First-principles data

Q: What does DFT-PBEsol give for cubic perovskite PbSnO3 (Pm-3m)?
A: The conventional cell volume (5 atoms) is 67.67 Å³.

Q: What does rev-vdW-DF2 give for monoclinic Sb$_2$AsSe$_2$ (C2/m)?
A: The conventional cell volume (Z = 4) is 524.8 Å³ and the volume per atom is 26.24 Å³.

Q: What does SevenNet-l3i5 (machine-learned potential) give for trigonal Si$_6$SnGe$_5$ (P31m)?
A: The conventional cell volume is 274.1 Å³, the number of formula units Z is 1 and the volume per atom is 22.84 Å³.

Q: What does PW91 give for hexagonal Ti$_4$SiPd (P$\bar{6}$m2)?
A: The conventional cell volume is 95.55 Å³ and the number of atoms in the cell is 6.

Task: estimate the r2SCAN+rVV10 result for orthorhombic BeZnPoTe (Pmn2$_1$).
Answer: conventional cell volume (8 atoms) 211.4 Å³

Task: estimate the DFT (r2SCAN) result for orthorhombic VPd$_2$Cu (Pmmm).
Answer: conventional cell volume 55.32 Å³ and number of formula units Z 1

Q: What does hybrid DFT (HSE06) give for tetragonal CaCu$_2$SiS$_4$ (I$\bar{4}$2m)?
A: The conventional cell volume (16 atoms) is 320.0 Å³ and the volume per atom is 20.00 Å³.

Q: What does PET-MAD-S 1.6+D3(BJ) (machine-learned potential) give for tetragonal Rb$_2$TeBr$_4$I$_2$ (I4/m)?
A: The conventional cell volume (18 atoms) is 668.1 Å³.